HSE06+D3 run on C6H4F8N2O6 (No. 2) finished: unit cell volume = 279.7 Å³, number of atoms in the cell = 26
MACE-MPA-0 (machine-learned potential) run on Sn5As4P (I4/mmm) finished: unit cell volume = 468.7 Å³, number of formula units Z = 2
r2SCAN meta-GGA run on V3LaSr3O10 (No. 123) finished: unit cell volume = 414.1 Å³, number of formula units Z = 2
DFT (PBE) run on cubic CsSnBr3 (Pm-3m) finished: unit cell volume = 204.2 Å³, number of formula units Z = 1, volume per atom = 40.84 Å³
r2SCAN meta-GGA run on Al2NiRu4W (No. 166) finished: unit cell volume (hexagonal axes, 24 atoms) = 322.7 Å³
DFT (PBEsol) run on Be4Cd2SOTe4 (No. 5) finished: unit cell volume = 512.9 Å³, number of formula units Z = 2
r2SCAN meta-GGA run on Al3Cu2Co (No. 156) finished: unit cell volume = 78.15 Å³, number of atoms in the cell = 6
DFT (PBEsol) run on PbAlLa (No. 109) finished: unit cell volume = 326.2 Å³, number of atoms in the cell = 12
r²SCAN+rVV10 run on TcVN4H4 (No. 51) finished: unit cell volume = 151.8 Å³, number of atoms in the cell = 20
HSE06 hybrid DFT run on Be2CdSe3 (Cc) finished: unit cell volume = 488.6 Å³, number of atoms in the cell = 24, volume per atom = 20.36 Å³
LAK run on NaI (Fm-3m) finished: unit cell volume = 272.0 Å³, number of atoms in the cell = 8, volume per atom = 34.00 Å³
PET-OMAD-S (machine-learned potential) run on YInNa2I6 (No. 146) finished: unit cell volume (hexagonal axes) = 1193 Å³, number of atoms in the cell = 30
HSEsol run on BaLi2Te2 (No. 139) finished: unit cell volume (10 atoms) = 275.2 Å³, volume per atom = 27.52 Å³
PET-MAD-S 1.6 (machine-learned potential) run on BaHgF4 (R-3m) finished: unit cell volume (hexagonal axes) = 305.7 Å³, number of atoms in the cell = 18
DFT (PBEsol) run on ordered Sn0.25Ge0.75S (No. 12) finished: unit cell volume (16 atoms) = 322.3 Å³, volume per atom = 20.14 Å³
r²SCAN+rVV10 run on La2Te3 (No. 122) finished: unit cell volume (80 atoms) = 2700 Å³
r²SCAN+U run on WSi2O6 (No. 15) finished: unit cell volume (36 atoms) = 431.6 Å³
PET-OMAD-S (machine-learned potential) run on Y3MgSi2 (No. 123) finished: unit cell volume (Z = 1) = 135.6 Å³, volume per atom = 22.60 Å³
DFT (PBEsol) run on NiRu2Nb (No. 123) finished: unit cell volume (4 atoms) = 53.87 Å³
r²SCAN+D4 run on ordered ScBr1.5Cl1.5 (No. 157) finished: unit cell volume = 229.2 Å³, number of atoms in the cell = 8
vdW-DF2 run on ZnInTlMgF6 (No. 216) finished: unit cell volume = 597.0 Å³, number of formula units Z = 4, volume per atom = 14.92 Å³
DFT (PBEsol) run on YScZn (P4/nmm) finished: unit cell volume (6 atoms) = 134.8 Å³
r2SCAN meta-GGA run on Cu3KTe2 (No. 12) finished: unit cell volume (Z = 4) = 561.4 Å³, volume per atom = 23.39 Å³
DFT (PBEsol) run on HfSrSe3 (No. 99) finished: unit cell volume (Z = 1) = 139.8 Å³, volume per atom = 27.96 Å³
MACE-MPA-0 (machine-learned potential) run on Ga3Zr (No. 139) finished: unit cell volume (Z = 2) = 139.1 Å³
r²SCAN0 run on Cs2KBa2W2O12As (No. 2) finished: unit cell volume = 844.4 Å³, number of atoms in the cell = 40
MACE-MPA-0 (machine-learned potential) run on V2Ti2C3 (No. 160) finished: unit cell volume (hexagonal axes) = 223.7 Å³, number of formula units Z = 3
r2SCAN meta-GGA run on LuLaF6 (No. 26) finished: unit cell volume (Z = 2) = 211.2 Å³, volume per atom = 13.20 Å³
r²SCAN+rVV10 run on Sr6Ge2ON (No. 225) finished: unit cell volume (Z = 4) = 1043 Å³
PET-OMAD-S (machine-learned potential) run on GaNaGeSe2S2 (No. 5) finished: unit cell volume = 358.0 Å³, number of formula units Z = 2, volume per atom = 25.57 Å³
HSE06 hybrid DFT run on Zr6Nb (R-3) finished: unit cell volume (hexagonal axes, Z = 3) = 472.1 Å³
MACE-MPA-0 (machine-learned potential) run on CuCo3LaC (No. 191) finished: unit cell volume (Z = 2) = 154.3 Å³, volume per atom = 12.86 Å³